| Compound | Space group | Method | Result |
|---|---|---|---|
| VPS₄ | C2/m | r2SCAN+rVV10 | calculated monolayer band gap 0.64 eV; calculated lowest single-layer direct bandgap 0.65 eV |
| Mg₃VCl₈ | R3̄m | hybrid DFT (HSE06) | calculated monolayer band gap 4.65 eV |
| Nb3SI3Cl4 | P3m1 | r2SCAN+rVV10 | calculated monolayer band gap 1.13 eV; calculated lowest single-layer direct bandgap 1.16 eV; calculated energy gap of an isolated layer including spin–orbit effects 0.98 eV |
| AsSe | Pmma | r2SCAN+rVV10 | calculated monolayer band gap 0.00 eV |
| gold monosulfide | C2/m | hybrid DFT (HSE06) | calculated monolayer band gap 2.14 eV |
| K₃Sn₅Cl₃F₁₀ | Cmcm | hybrid DFT (HSE06) | calculated monolayer band gap 4.18 eV |
| ordered VI₀.₅Br₁.₅ | C2/m | hybrid DFT (HSE06) | calculated monolayer band gap 3.92 eV |
| AlGeTe | R-3m | hybrid DFT (HSE06) | calculated monolayer band gap 1.80 eV |
| TiBrCl | Pmn2₁ | r2SCAN+U+rVV10 | calculated monolayer band gap 2.15 eV; calculated lowest single-layer direct bandgap 2.22 eV |
| Sr₂LaN₂ | R3̄m | r2SCAN+rVV10 | calculated monolayer band gap 0.00 eV |
| BiInS₂ | R3m | r2SCAN+rVV10 | calculated monolayer band gap 1.75 eV; calculated lowest single-layer direct bandgap 1.93 eV |
| YH₂Cl | R3̄m | hybrid DFT (HSE06) | calculated monolayer band gap 2.52 eV |
| Sr₂LaIr | Amm2 | r2SCAN+rVV10 | calculated monolayer band gap 0.00 eV |
| Eu₂TeBr₂ | R3̄m | r2SCAN+rVV10 | calculated monolayer band gap 0.54 eV; calculated minimum spin-conserving direct band gap of the monolayer 0.65 eV; calculated energy gap of an isolated layer including spin–orbit effects 0.37 eV |
| BiAs₂ | C2/m | hybrid DFT (HSE06) | calculated monolayer band gap 0.59 eV |
| La[B(OH)₄](SO₄)·H₂O | P1̄ | r2SCAN+rVV10 | calculated monolayer band gap 5.63 eV |